Computed values

Ta2Cr3C2N3 in P3m1, #156, fixed Ta2Mo3C2N3 cell / PBEsol+DMFT / electronic specific-heat coefficient γ 12.71 mJ/(mol K²)